Computed values

crystal, space group, theory, remark, result
monoclinic Ag8Y3, C2/m, PBEsol, -, volume of the unit cell 432.4 Å³; number of atoms in the cell 22
HgBe2S2Te, P3m1, PET-OMAD-S (machine-learned potential), -, volume of the unit cell (Z = 2) 236.2 Å³
monoclinic Nb2MgO4, Pm, r²SCAN, -, volume of the conventional unit cell (Z = 1) 78.26 Å³
Ti2NbWCo2, I4/mmm, r²SCAN, -, unit cell volume 344.4 Å³; number of formula units Z 4
Ta2SnS4Se2, P3m1, r²SCAN+D3(BJ), -, conventional cell volume 197.1 Å³; number of formula units Z 1
rhombohedral BiSbSeTe2, R3m, LDA, -, "cell volume (hexagonal axes, 15 atoms) 451.0 Å³"
Sc2InGaSe6, P-3m1, AM05, -, unit cell volume 259.2 Å³; number of formula units Z 1; volume per atom 25.92 Å³
K3Co4O8, P-4, r²SCAN+U, -, unit cell volume (Z = 1) 239.7 Å³
tetragonal LiZr2Mg2, I4/mmm, HSE12, doubtful: it relaxed to a cell whose proportions differ from the given one's by over 8%, unit cell volume (10 atoms) 208.4 Å³; volume per atom 20.84 Å³
tetragonal ZnNi4La2Sb3, P-4m2, r²SCAN, -, volume of the unit cell (Z = 1) 193.3 Å³
BaGe2, P-3m1, LDA, -, volume of the unit cell (Z = 1) 79.80 Å³; volume per atom 26.60 Å³
W2SeSO8, Cm, HSE06, -, volume of the conventional unit cell 318.9 Å³; number of atoms in the cell 24; volume per atom 13.29 Å³
zinc-blende SiGe, F-43m, PET-OMAD-S (machine-learned potential), -, unit cell volume (8 atoms) 169.6 Å³
tetragonal InCdTe2, I-42m, r²SCAN+rVV10, -, cell volume (Z = 4) 534.7 Å³
tetragonal Al2OsFe5, P4_2/mcm, r²SCAN, -, unit-cell volume 199.5 Å³; number of formula units Z 2
orthorhombic TiGeSi, F222, r²SCAN, -, unit cell volume 357.4 Å³; number of formula units Z 8